DFT results

| Formula | Symmetry | Method | Remark | Result |
|---|---|---|---|---|
| KNd₂NbO₆ | C2/m | r²SCAN | - | cell volume 606.0 Å³; number of atoms in the cell 40 |
| niobium nitride | Fm-3m | LDA | - | cell volume (8 atoms) 84.75 Å³ |
| ordered Li₂ZnGa₀.₅Al₀.₅ | P-4m2 | r²SCAN | - | cell volume (8 atoms) 115.9 Å³ |
| CdHgZn₂Se₄ | P3m1 | Stillinger-Weber (force field) | - | cell volume 201.4 Å³; number of formula units Z 1; volume per atom 25.18 Å³ |
| Cu₆SnWSe₇S | R3m | r²SCAN | - | cell volume (hexagonal axes) 1055 Å³; number of atoms in the cell 48 |
| Hf₅SiN₈ | R-3m | PBEsol | - | cell volume (hexagonal axes, Z = 3) 512.5 Å³ |
| Y₂PS | P4/mmm | r²SCAN | - | cell volume 87.84 Å³; number of formula units Z 1; volume per atom 21.96 Å³ |
| Ca3MgCdO5 | Cm | r²SCAN | - | cell volume 254.6 Å³; number of atoms in the cell 20 |
| AgPbBiBr₆ | P-31c | r2SCAN+rVV10 | - | cell volume 590.8 Å³; number of atoms in the cell 18 |
| ilmenite-type magnesium metastannate | R-3 | LDA | - | cell volume (hexagonal axes, 30 atoms) 330.5 Å³ |
| W6Ta | P-1 | PBEsol | - | cell volume (7 atoms) 111.4 Å³ |
| rhombohedral perovskite cesium germanium chloride | - | r2SCANh | - | cell volume (hexagonal axes) 491.1 Å³; number of formula units Z 3; volume per atom 32.74 Å³ |
| Sr₂Au₂PAs | P-6m2 | GAM | - | cell volume 152.3 Å³; number of formula units Z 1 |
| thorium nitride bromide | P4/nmm | PBEsol | doubtful: it relaxed to a cell whose proportions differ from the given one's by over 8% | cell volume (Z = 2) 123.6 Å³ |
| Ca₂GaGeN | P2₁/m | r²SCAN | - | cell volume (Z = 2) 201.8 Å³ |
| In₂AlP₃ | P3m1 | PET-OMat-S (machine-learned potential) | - | cell volume 146.7 Å³; number of atoms in the cell 6 |